Computed values

Task: estimate the r²SCAN+rVV10 result for amorphous Al60Si40 oxynitride with 50% N (remark: a learned potential made the glass; this method failed its lab check; its conductivities tend to be low).
Answer: κAF at 600 K 1.71 W/m-K